crystal  symmetry  system  functional  signed HSE06+SOC energy gap of the underlying bands (negative = overlap) [eV]
KTl3Cu4O4  Cm  temperature: 300, bands: hse06, doping: 19  r2SCAN's bands fitted to HSE06's (with spin-orbit coupling)  1.40
Na3P  Fm-3m  temperature: 600, bands: hse06, doping: 21  r2SCAN's bands fitted to HSE06's (with spin-orbit coupling)  1.32